beta-RbMnCl$_{3}$·2H$_{2}$O; r2SCAN+U shifted to the HSE06 gap; refractive index at 589 nm for light polarized at 46° to a: 1.63; refractive index at 589 nm in a direction 37° from the b axis: 1.64; principal index of refraction at λ = 589 nm with vibration direction 33° from c: 1.70
La$_{2}$Rh$_{4}$SnAs$_{3}$ (P$\bar{4}$m2); r²SCAN; L* (CIELAB colour): 73; CIE 1976 a* coordinate: 2; b* value: 3; C* (CIELAB color): 4
Rb2PbO3 (Pnma); r²SCAN; EFG V$_{zz}$ (Rb): 3.99 ×10²¹ V/m²; EFG asymmetry parameter η at the Rb site: 0.10; size of the Rb NMR quadrupolar coupling C$_{Q}$: 12.9 MHz; maximum rubidium nuclear quadrupole resonance (NQR) frequency: 6.46 MHz; EFG V$_{zz}$ (Pb): -18.6 ×10²¹ V/m²; EFG asymmetry parameter η at the Pb site: 0.46
FePd$_{6}$Ga (P4/mmm); r²SCAN; C$_{11}$: 220 GPa; C$_{12}$: 158 GPa; C$_{13}$: 163 GPa; C$_{33}$: 216 GPa; C$_{44}$: 79.1 GPa; C$_{66}$: 76.7 GPa
BaLaPt$_{8}$B$_{2}$ (P6/mmm); r²SCAN; C$_{abs}$/V of a small sphere in water (400–700 nm): 14 μm²/μm³; C$_{abs}$/V of a small sphere in water (700–1350 nm): 4.0 μm²/μm³
CaSn(BO$_{3}$)$_{2}$(01$\bar{1}$2) (R$\bar{3}$); r²SCAN; surface energy σ: 0.94 J m⁻²
ordered Mg$_{0.25}$Zn$_{0.75}$O (Cm), Al incorporated on the Zn sublattice, site 2a at 0.75 0 0.41, in the growth that favours it most; r2SCAN with HSE06 band edges (remark: further charges may be stable); formation energy at the VBM for charge state +1: -2.52 eV; formation energy at the VBM for charge state 0: 0.51 eV
BaAg$_{2}$SiF$_{8}$ (P2/m); r²SCAN; energy above the convex hull: 95 meV per atom; cohesive energy: 4.48 eV per atom; crystal density: 4.97 g/cm³
ordered CdSe$_{0.125}$Te$_{0.875}$ (P$\bar{4}$2m); r²SCAN; wavenumber of the lowest-lying optical phonon at the Brillouin zone centre (negative if imaginary): 32.95 1/cm
DyYS$_{2}$Br$_{2}$ (Pmm2); r2SCAN+rVV10 (remark: 4f levels left out); energy above the convex hull: 2 meV per atom; crystal density: 4.54 g/cm³
Na$_{4}$MoO$_{2}$N$_{2}$(2 $\bar{2}$ 1) (P$\bar{1}$), outermost layer Na (out of Na$_{4}$MoO$_{2}$), subsurface N, Na$_{3}$MoO$_{2}$ (out of Na$_{4}$MoO$_{2}$) and N, from the bulk band edges; HSE; CBM depth below vacuum: 1.04 eV
Ca$_{2}$Pd$_{2}$Cd (Immm); r²SCAN; real part of the dielectric constant at a wavelength of 633 nm: -3.8; imaginary part of the dielectric function at 633 nm: 9.8
UPt2Si2 (I4/mmm); DFT-LDA; net magnetic moment μ: 0.00 μ_B/atom
Sc$_{6}$AsSe$_{3}$S$_{2}$ (C2/m); r²SCAN; unscreened intraband plasma energy: 3.49 eV; minimum Drude plasma frequency over polarization directions: 2.68 eV; lowest plasmon energy: 18.62 eV; negative of the ratio of the real to the imaginary part of the permittivity at 633 nm: 0.57; solar absorptance at zero transmittance: 48 %; daylight transmittance of a 10 nm film: 71 %
LuWO$_{4}$Cl (P$\bar{1}$); r²SCAN; m*$_{DOS}$ (electrons): 1.8 mₑ; effective DOS N$_{c}$ (T = 300 K): 5.9e+19 cm^-3; energy distance from the lowest conduction band to the next: 0.31 eV; effective mass of holes: 2.0 mₑ; density-of-states mass m$_{d}$* for holes: 4.8 mₑ; VB effective density of states at 300 K: 2.6e+20 cm^-3
C$_{12}$H$_{44}$Cl$_{2}$MnN$_{8}$O$_{10}$ (P$\bar{1}$); r2SCAN + SOC; magnetic anisotropy constant K: 0.0004 MJ/m³; spin magnetization: 0.09 T
Rb4HCl3 (Cmmm); r2SCAN+rVV10 shifted to the HSE06 gap; n(0): 1.56; electronic part of the relative permittivity (ε$_{el}$): 2.43; index of refraction at 589 nm: 1.58; zero-frequency electronic birefringence Δn(0): 0.000; Δn at 589 nm: 0.000; ν$_{d}$: 34
Ba$_{2}$SmNbO$_{6}$(1 0 0) (Fm$\bar{3}$m), outermost layer O, subsurface 2 Ba, from the bulk band edges; HSE (remark: 4f levels left out); CBM depth below vacuum: 0.63 eV
Nb$_{2}$Mn$_{5}$AlB$_{2}$ (P4/mbm); r²SCAN; size of the Al NMR quadrupolar coupling C$_{Q}$: 1.26 MHz; maximum aluminum nuclear quadrupole resonance (NQR) frequency: 0.377 MHz; EFG V$_{zz}$ (B): -0.52 ×10²¹ V/m²; EFG asymmetry parameter η at the B site: 0.06; size of the B NMR quadrupolar coupling C$_{Q}$: 0.514 MHz; maximum boron nuclear quadrupole resonance (NQR) frequency: 0.257 MHz
Ca2FeRuB2 (P-4m2); r2SCAN+rVV10; shear modulus: 36.1 GPa; E-modulus: 85.6 GPa; Poisson ratio: 0.19; crystal density: 3.81 g/cm³; bulk modulus under hydrostatic loading: 43.3 GPa; universal anisotropy: 1.6
CaLa$_{2}$PdPt$_{2}$Sn$_{3}$ (Amm2); r²SCAN; size of the La NMR quadrupolar coupling C$_{Q}$: 38.8 MHz; maximum lanthanum nuclear quadrupole resonance (NQR) frequency: 8.20 MHz; EFG V$_{zz}$ (Pd): 1.08 ×10²¹ V/m²; EFG asymmetry parameter η at the Pd site: 0.27; size of the Pd NMR quadrupolar coupling C$_{Q}$: 17.3 MHz
CaFeP$_{2}$O$_{7}$ (P2$_{1}$/c); r2SCAN+U; closest P–O contact distance: 1.51 angstrom; closest Fe–O contact distance: 2.08 angstrom; closest Ca–O contact distance: 2.30 angstrom
SrWN$_{3}$ (P1); HSE; electronic part of the relative permittivity (ε$_{el}$): 6.58; refractive index: 2.57; birefringence Δn: 0.461; normal-incidence reflectance below the band gap: 0.193; optical polarizability: 11.2 Å³ per formula unit
Rb5As2Br2 (Cmce); r2SCAN+rVV10; mean Bader atomic volume of rubidium: 30.1 Å3; mean Bader atomic volume of arsenic: 45.4 Å3; mean Bader atomic volume of bromine: 46.8 Å3
Lu3Ru2Ge3 (Cmcm), 99Ru Mössbauer spectrum; r²SCAN; isomer shift (IS) at the Ru site relative to Ru metal: -0.37 mm/s; signed quadrupole coupling constant (QCC) of Ru: -0.47 mm/s; EFG V$_{zz}$ (Ru): -6.06 ×10²¹ V/m²; EFG asymmetry parameter η at the Ru site: 0.54
BaSn (Cmcm); HSE06 + SOC; intrinsic a-axis conductivity normalised by the relaxation time τ at 300 K: 61 ×10¹⁸ per Ω m s; intrinsic a-axis conductivity normalised by the relaxation time τ at 600 K: 61 ×10¹⁸ per Ω m s; intrinsic a-axis conductivity normalised by the relaxation time τ at 900 K: 64 ×10¹⁸ per Ω m s; b-axis electrical conductivity per relaxation time σ/τ of the undoped material at 300 K: 14 ×10¹⁸ per Ω m s; b-axis electrical conductivity per relaxation time σ/τ of the undoped material at 600 K: 15 ×10¹⁸ per Ω m s; b-axis electrical conductivity per relaxation time σ/τ of the undoped material at 900 K: 17 ×10¹⁸ per Ω m s
CaNi$_{3}$B$_{2}$ (P6/mmm); r²SCAN; formation energy from the elements: -0.35 eV per atom
C$_{14}$H$_{18}$Ag$_{2}$I$_{4}$N$_{2}$ (P$\bar{1}$); r2SCAN+rVV10; 1s-projected electron count per H site in the occupied bands: 0.7; normalized first moment of the occupied H 1s projected density of states about the VBM: -6.54 eV; 5p-projected electron count per I site in the occupied bands: 5.6; normalized first moment of the occupied I 5p projected density of states about the VBM: -1.35 eV
LaYCo$_{6}$ (R3m); r²SCAN; ρλ along the worst axis: 28.6 ×10⁻¹⁶ Ω m²; degree of transport spin polarisation: 44 %
SrNb4O6 (P4/mmm); r²SCAN; dimensionless electron–phonon coupling (EPC) strength λ: 0.35; partial λ of the lowest three phonon branches relative to λ$_{tot}$: 2 %; T$_{c}$: 0.14 K; anisotropic superconducting transition temperature: 2.9 K; Tc (McMillan): 0.16 K; Tc (Allen-Dynes): 0.16 K
HfNiCu4 (F-43m); r²SCAN; N(E$_{F}$) including spin-orbit coupling: 0.35 per eV per atom; cohesive energy with SOC: 4.52 eV per atom
CsK$_{2}$OsBr$_{8}$ (P2/m); HSE; computed bandgap energy: 0.00 eV